Formula	Symmetry	Functional	Result
CdMg3ZnSTe4	Cm	DFT-r2SCAN	unit cell volume 613.9 Å³; number of atoms in the cell 20; volume per atom 30.69 Å³
PtAs2 (platinum arsenide)	No. 205	PET-OMAD-S (machine-learned potential)	unit cell volume 215.0 Å³; number of atoms in the cell 12
La5Ge3	P63/mcm	DFT-r2SCAN	unit cell volume (Z = 2) 491.4 Å³
Ge2Te3	C2/m	DFT-r2SCAN	unit cell volume 778.8 Å³; number of formula units Z 4; volume per atom 38.94 Å³
CrVO3	R3c	r²SCAN+U	unit cell volume (hexagonal axes, 30 atoms) 297.6 Å³; volume per atom 9.920 Å³
intermetallic MgTaNi2	No. 123	mBEEF	unit cell volume 58.14 Å³; number of atoms in the cell 4
BaGe2P2	R-3m	DFT-r2SCAN	unit cell volume (hexagonal axes, Z = 3) 355.1 Å³
HfV3N4 (hafnium vanadium nitride)	No. 65	MACE-MPA-0 (machine-learned potential)	unit cell volume (16 atoms) 150.8 Å³
fluorite-type PtSn2	-	DFT-r2SCAN	unit cell volume (12 atoms) 272.6 Å³
Mo2Fe3Si (molybdenum iron silicide)	No. 194	DFT-r2SCAN	unit cell volume 152.4 Å³; number of atoms in the cell 12; volume per atom 12.70 Å³
Sn5SeTe4	C2/m	DFT-PBE	unit cell volume (20 atoms) 632.4 Å³; volume per atom 31.62 Å³
L12 AgCu3	-	mBEEF	unit cell volume (Z = 1) 51.50 Å³; volume per atom 12.88 Å³
RbAuSeS2	C2/c	DFT-PBEsol	unit cell volume (20 atoms) 538.2 Å³; volume per atom 26.91 Å³
Ag2CuSbTe4	I-42m	BEEF-vdW	unit cell volume 530.6 Å³; number of formula units Z 2; volume per atom 33.16 Å³
RuPdP	F-43m	DFT-PBEsol	unit cell volume (Z = 4) 169.1 Å³
Li2SrTaNbS7	No. 65	DFT-PBE	unit cell volume (Z = 4) 990.5 Å³